First-principles data

Compound, Theory, Remark, Result
P-3m1 Nd2O2S(0001) on P63mc CdS(10-10), r2SCAN+rVV10 with HSE06 band edges, 4f levels left out, valence offset (film less substrate) -0.21 eV; conduction offset (film less substrate) 1.49 eV
RbLuSe2(0001) [R-3m] on a strontium peroxide (001) [I4/mmm] substrate, r2SCAN+rVV10 with HSE06 band edges, -, valence offset (film less substrate) 4.05 eV; conduction offset (film less substrate) 2.00 eV
"magnesium iodide (0001) [P-3m1] on a germanium(111) [Fd-3m] substrate, lattice match 2", r2SCAN+rVV10 with HSE06 band edges, -, valence offset (film less substrate) -2.08 eV; conduction offset (film less substrate) 1.39 eV
Cmcm SnSe(010) on P63/mmc SrIn2P2(0001), r2SCAN+rVV10 with HSE06 band edges, -, valence offset (film less substrate) -0.352 eV; conduction offset (film less substrate) -0.865 eV
GST(0001) [P-3m1] on a SrZn2As2(0001) [P-3m1] substrate, r2SCAN+rVV10 with HSE06 band edges, -, valence offset (film less substrate) -0.48 eV; conduction offset (film less substrate) -1.23 eV
Fm-3m CaF2(111) on Fm-3m CeO2(111), r2SCAN+rVV10 with HSE06 band edges, -, valence offset (film less substrate) -2.48 eV; conduction offset (film less substrate) 3.53 eV
Fm-3m SrO(100) on P-421m AgYTe2(001), r2SCAN+rVV10 with HSE06 band edges, -, valence offset (film less substrate) -2.15 eV; conduction offset (film less substrate) 1.19 eV
strontium oxide (100) [Fm-3m] on a BaAgSb(10-10) [P63/mmc] substrate, r2SCAN+rVV10 with HSE06 band edges, -, valence offset (film less substrate) -2.68 eV; conduction offset (film less substrate) 1.74 eV
magnesium antimonide (0001) [P-3m1] on a MgBe2N2(0001) [P-3m1] substrate, r2SCAN+rVV10 with HSE06 band edges, -, valence offset (film less substrate) 2.03 eV; conduction offset (film less substrate) -2.88 eV
R-3m BaTiF6(01-12) on R-3c AlF3(01-12), r2SCAN+rVV10 with HSE06 band edges, -, valence offset (film less substrate) 0.58 eV; conduction offset (film less substrate) -3.53 eV
antimony telluride (0001) [R-3m] on a radium fluoride (111) [Fm-3m] substrate, r2SCAN+rVV10 with HSE06 band edges, -, valence offset (film less substrate) 3.86 eV; conduction offset (film less substrate) -3.73 eV
P3121 GeO2(10-10) on Fm-3m Li2O(111), r2SCAN+rVV10 with HSE06 band edges, -, valence offset (film less substrate) -1.87 eV; conduction offset (film less substrate) -3.11 eV
"I4/mmm Ba2ZnN2(001) on P42/mnm SnO2(100), fit 3", r2SCAN+rVV10 with HSE06 band edges, -, valence offset (film less substrate) 3.33 eV; conduction offset (film less substrate) 1.66 eV
CdZnTe2(001) [P-4m2] [zincblende (100)] on a lead titanate (100) [P4mm] substrate, r2SCAN+rVV10 with HSE06 band edges, -, valence offset (film less substrate) 1.97 eV; conduction offset (film less substrate) 0.645 eV
zinc telluride (110) [F-43m] on an indium arsenide (110) [F-43m] substrate, HSE06 hybrid DFT, -, valence offset (film less substrate) -0.11 eV
tellurium trioxide (01-12) [R-3c] on a rubidium tetrafluoroaluminate (001) [P4/mbm] substrate, r2SCAN+rVV10 with HSE06 band edges, -, valence offset (film less substrate) -1.85 eV; conduction offset (film less substrate) -8.37 eV
tin niobate (100) [C2/c] on a lanthanum aluminate (0001) [R-3c] substrate, r2SCAN+rVV10 with HSE06 band edges, -, valence offset (film less substrate) 2.04 eV; conduction offset (film less substrate) -0.721 eV
barium oxide (100) [Fm-3m] on a magnesium germanide (111) [Fm-3m] substrate, r2SCAN+rVV10 with HSE06 band edges, -, valence offset (film less substrate) -3.04 eV; conduction offset (film less substrate) -0.230 eV
"aluminum antimonide (100) [F-43m] on a cadmium tin arsenide (100) [I-42d] substrate, lattice match 3", HSE06 hybrid DFT, not checked against measurements, valence offset (film less substrate) 0.18 eV; conduction offset (film less substrate) 1.54 eV
P4/nmm BiOI(001) on F-43m GaP(110), r2SCAN+rVV10 with HSE06 band edges, -, valence offset (film less substrate) -1.16 eV
"alumina(100) [C2/m] on a barium titanate (110) [P4mm] substrate, lattice match 2", r2SCAN+rVV10 with HSE06 band edges, -, valence offset (film less substrate) 0.503 eV; conduction offset (film less substrate) 3.86 eV
P63mc MgTe(10-10) on Pmn21 Cu2ZnSiS4(010), r2SCAN+rVV10 with HSE06 band edges, -, valence offset (film less substrate) 0.148 eV; conduction offset (film less substrate) 0.561 eV
silicon(110) [Fd-3m] on a silver gallium sulfide (110) [I-42d] substrate, HSE06 hybrid DFT, this method missed its lab check, valence offset (film less substrate) 1.08 eV; conduction offset (film less substrate) -0.07 eV
Fm-3m LiH(100) on P63/mmc Al5C3N(0001), r2SCAN+rVV10 with HSE06 band edges, -, valence offset (film less substrate) -1.16 eV; conduction offset (film less substrate) 0.50 eV
aluminum arsenide (110) [F-43m] on a strontium zirconate (001) [Pnma] substrate, r2SCAN+rVV10 with HSE06 band edges, -, valence offset (film less substrate) 3.45 eV; conduction offset (film less substrate) 0.13 eV